1. Mg₈ZnCdO₁₀ (No. 12): PBE conventional cell volume 404.3 Å³, number of formula units Z 2
2. Sb₄As₂Te₃ (No. 2): r2SCAN+rVV10 unit-cell volume (Z = 8) 2182 Å³
3. Ta₂NbWC₂ (No. 156): PET-OMat-S (machine-learned potential) conventional cell volume 82.13 Å³, number of atoms in the cell 6
4. Pt2NiCu2Al5 (Cm): r2SCAN conventional cell volume 286.5 Å³, number of atoms in the cell 20
5. In₄NP₃ (No. 160): GFN1-xTB (tight binding) volume of the unit cell (hexagonal axes) 584.7 Å³, number of atoms in the cell 24, volume per atom 24.36 Å³
6. Pd₈Pt₇TiF₄₈ (No. 148): r2SCAN0 conventional cell volume (hexagonal axes, Z = 3) 2523 Å³, volume per atom 13.14 Å³
7. B2 HfRu (No. 221): PBEsol conventional cell volume (Z = 1) 32.87 Å³
8. Ti₄B₂N (No. 12): PBEsol volume of the conventional unit cell (14 atoms) 155.5 Å³
9. BaLi₂Ga (No. 166): SevenNet-l3i5 (machine-learned potential) volume of the conventional unit cell (hexagonal axes, Z = 3) 326.4 Å³
10. GaAs₅ (No. 55): r2SCAN+rVV10 volume of the unit cell 571.9 Å³, number of formula units Z 4
11. Cr₅FeIr₂N₂ (No. 139): HSE06 (remark: doubtful) unit cell volume (20 atoms) 260.0 Å³
12. Y2RhZn (P21/m): r2SCAN cell volume V 178.1 Å³, number of formula units Z 2
13. Mg₂OS (No. 59): PBEsol cell volume (Z = 2) 110.3 Å³
14. InGa2Sb3 (Imm2): PET-MAD-S 1.6 (machine-learned potential) unit cell volume (Z = 2) 370.1 Å³
15. HfZr₄N₄ (No. 12): r2SCAN+rVV10 cell volume V 238.5 Å³, number of atoms in the cell 18, volume per atom 13.25 Å³
16. Sc₇Ni₃P₃S₅ (No. 160): r2SCAN volume of the unit cell (hexagonal axes) 913.7 Å³, number of formula units Z 3, volume per atom 16.92 Å³
17. KBi₅Nb₄O₁₈ (No. 8): r2SCAN volume of the conventional unit cell 780.1 Å³, number of atoms in the cell 56
18. carborundum (No. 156): Vashishta (force field) conventional cell volume (10 atoms) 102.9 Å³, volume per atom 10.29 Å³
19. CaLaPt₈B₂ (No. 191): r2SCAN cell volume (Z = 1) 196.7 Å³
20. Be₂CdZnSe₄ (No. 121): r2SCAN conventional cell volume (16 atoms) 339.1 Å³
21. In₂AlN₃ (No. 164): PBEsol volume of the unit cell (6 atoms) 66.84 Å³, volume per atom 11.14 Å³
22. V2RhPt (Cmmm): MACE-MPA-0 (machine-learned potential) unit cell volume 111.8 Å³, number of atoms in the cell 8
23. Rb₂CuGaF₆ (No. 225): HSE06 cell volume (Z = 4) 597.6 Å³
24. wurtzite mercuric selenide: PET-OMAD-S+D3(BJ) (machine-learned potential) unit cell volume 111.5 Å³, number of atoms in the cell 4
25. Ti₂Si₂TeSe (No. 99): r2SCAN-L (remark: doubtful: it relaxed to a cell whose proportions differ from the given one's by over 8%) unit cell volume 114.4 Å³, number of atoms in the cell 6
26. Zn5SSe4 (R3m): r2SCAN-L volume of the unit cell (hexagonal axes) 667.3 Å³, number of formula units Z 3
27. Mg₃ZnSi₂O₈ (No. 26): SevenNet-l3i5 (machine-learned potential) volume of the conventional unit cell 301.6 Å³, number of atoms in the cell 28, volume per atom 10.77 Å³
28. BaCaZn (No. 129): PBEsol volume of the unit cell (Z = 2) 203.7 Å³
29. In4AlGaP2As4 (Cm): r2SCAN+D3(BJ) conventional cell volume 607.0 Å³, number of atoms in the cell 24
30. AlBNP (No. 187): revPBE+D3(BJ) unit-cell volume 52.83 Å³, number of formula units Z 1
31. Tl₂NiSnTe₄ (No. 121): MACE-MPA-0 (machine-learned potential) cell volume (Z = 2) 516.7 Å³
32. Ta₆VC₇ (No. 71): r2SCAN+rVV10 unit-cell volume 302.2 Å³, number of formula units Z 2